Computed values

sylvanite (AuAgTe$_4$)
functional: DFT-LDA
remark: doubtful: it includes the strain energy of another functional's geometry
enthalpy of formation: 0.0 eV per atom

GdNi$_4$Si (space group Cmmm)
functional: r2SCAN meta-GGA
remark: metallic, and in good metals electrons carry most of the heat
B/G: 2.22
longitudinal wave velocity: 5.54 km s⁻¹
speed of sound (transverse waves): 2.94 km s⁻¹
mean sound speed: 3.29 km s⁻¹
Debye temperature: 412 K
κ$_{ph}$,min: 1.1 W/(m K)

LaPt$_2$Si (space group I4$_1$/amd), (101) surface plane
functional: r2SCAN meta-GGA
vacuum work function: 3.2 eV

ordered BaAuAs$_{0.5}$P$_{0.5}$ (space group Amm2)
functional: HSE06 hybrid DFT
calculated band gap: 0.0 eV

a-O$_{0.6364}$La$_{0.1818}$Si$_{0.1818}$, vanadium atom occupying a La site, site average
functional: HSE06 hybrid DFT
remark: this method failed its lab check; a learned potential made the glass
effective correlation energy U for charge state +1: 1.11 eV
effective correlation energy U for charge state 0: 1.30 eV

Na$_4$Ga$_3$Ge$_3$O$_{12}$Cl (space group P-43n)
functional: r2SCAN with spin–orbit coupling
SOC-induced valence-band spin splitting: 0.00 meV
magnitude of the conduction-band spin splitting: 0.00 meV

BaCaMgAs$_2$ (space group Cmc2$_1$)
functional: r2SCAN+rVV10
calculated band gap: 1.0 eV

amorphous Ta2O5, Ce on Ta's site
functional: HSE06 hybrid DFT
remark: this method failed its lab check; a learned potential made the glass
site-to-site spread (1σ) of the (0/-1) transition level above the valence band maximum: 0.31 eV
site-to-site spread (1σ) of the (-1/-2) transition level above the valence band maximum: 0.33 eV

MgNiCrO(PO4)2 (space group Pnma)
functional: HSE06 hybrid DFT
maximum absolute local magnetic moment on Ni (atomic-sphere integration): 1.73 μ_B
maximum absolute local magnetic moment on Cr (atomic-sphere integration): 1.67 μ_B
maximum absolute local magnetic moment on O (atomic-sphere integration): 0.24 μ_B

Pr(NH2SO3)3·2H2O (space group P-1)
functional: HSE06 hybrid DFT
remark: 4f levels left out
calculated band gap: 7.4 eV

ordered SnAs$_{0.5}$P$_{0.5}$ (space group Amm2)
functional: r2SCAN meta-GGA
bulk modulus K: 62 GPa

B3 beryllium telluride
functional: G₀W₀@r2SCAN
calculated difference between the direct and fundamental G0W0 band gaps without excitonic effects: 1.82 eV

ordered Mg$_{0.5}$Hg$_{0.5}$S$_{0.75}$Se$_{0.25}$ (space group R3m), -1% biaxial strain parallel to (11-20)
functional: MACE-MPA-0 (machine-learned potential)
lowest optical-branch frequency at the BZ center (negative for an imaginary mode): 18.76 cm^-1

C$_8$H$_8$Cl$_2$N$_4$Pd (space group P-1)
functional: r2SCAN+rVV10
hydrogen 1s occupation number per atom: 0.7
DOS-weighted average of E − E$_{VBM}$ over occupied H 1s states: -6.26 eV
chlorine 3p occupation number per atom: 5.5
DOS-weighted average of E − E$_{VBM}$ over occupied Cl 3p states: -1.69 eV

Sr$_3$Al$_2$O$_6$ (tristrontium aluminate) (space group I4/mmm)
functional: r2SCAN with spin–orbit coupling
SOC-induced valence-band spin splitting: 0.00 meV
valence-band spin-splitting coefficient α: 0.00 eV Å
magnitude of the conduction-band spin splitting: 0.00 meV
linear spin-splitting coefficient of the conduction band: 0.00 eV Å

amorphous Fe$_{0.53}$Ni$_{0.31}$B$_{0.16}$ alloy
functional: r2SCAN meta-GGA
remark: a learned potential made the glass
mass density: 7.798 g/cc
average CN: 12.22
average nearest-neighbor bond length: 2.462 Å
ΔE$_f$: 0.009 eV per atom

ordered Mg$_{0.5}$Cd$_{0.5}$S (space group I4$_1$/amd)
functional: HSE06 hybrid DFT
calculated E$_g$ (direct): 2.57 eV
calculated E$_g$ (with SOC): 1.83 eV

Sr$_2$TaO$_4$ (space group I4/mmm)
functional: r2SCAN meta-GGA
enthalpy of formation: -3.1 eV per atom

YZnIn (space group Imm2)
functional: r2SCAN meta-GGA
reflectance dip wavelength: 450 nm
R at the reflectance dip: 45 %

KAs4O6Cl (space group P6/mmm)
functional: r2SCAN+rVV10
F$_{vib}$ including zero-point energy at 50 K: 58 meV/atom
F$_{vib}$ including zero-point energy at 100 K: 55 meV/atom
F$_{vib}$ including zero-point energy at 200 K: 39 meV/atom
F$_{vib}$ including zero-point energy at 298 K: 15 meV/atom
F$_{vib}$ including zero-point energy at 600 K: -94 meV/atom
F$_{vib}$ including zero-point energy at 1000 K: -295 meV/atom

Ta$_5$Si (space group Cmmm), (110) surface plane, half a plane of Si termination above Ta
functional: r2SCAN meta-GGA
Δz of surface Si (positive away from the slab center): -0.42 Å

NaCdPSe4 (space group I-4)
functional: GGA-PBEsol
electron effective mass m*: 0.36 m0

C$_7$H$_{10}$NO$_5$P (space group P-1)
functional: r2SCAN+D3(BJ)-ATM
electron effective mass m*: 2.85 m0

Zn$_2$SiS$_4$ (space group I-42m)
functional: r2SCAN meta-GGA
highest lattice vibrational frequency: 557 cm^-1
highest longitudinal-optic mode frequency at the Brillouin zone centre: 557 cm^-1
average phonon wavenumber: 254 cm^-1
T$_D$ derived from the average phonon frequency: 487 K
widest gap in the phonon density of states: 76 cm^-1
zero-point vibrational energy: 47.2 meV/atom